| Crystal | Space group | Functional | Remark | Magnetic moment [μB/formula unit] |
|---|---|---|---|---|
| perovskite CaMnO$_{3}$ | Pnma, No. 62 | SCAN | - | 0.00 |
| FeNi$_{2}$ | Cmcm, No. 63 | DFT (LDA) | - | 3.95 |
| Zn4Ga2O7 | P63/mmc | DFT (r2SCAN) | - | 0.00 |
| RbScInSe$_{3}$ | C2/m, No. 12 | hybrid DFT (HSE06) | - | 0.00 |
| MnS$_{2}$ | Pa$\bar{3}$, No. 205 | DFT (r2SCAN) | other calculations of this phase find no net moment | 1.01 |
| TlNiCrCl6 | P312 | r2SCAN+U+rVV10 | - | 0.00 |
| AlCoIrNi | Pmmm, No. 47 | WC | another spin order may be lower | 1.38 |
| FeCrO$_{4}$ | I4$_{1}$md, No. 109 | r2SCAN+U | - | 6.0 |